Simulation summary

When ScAuZnAl [F-43m] is calculated with r²SCAN, the closest Au–Al contact distance is 2.80 angstrom, the closest Sc–Au contact distance is 2.80 angstrom and the closest Sc–Zn contact distance is 2.80 angstrom.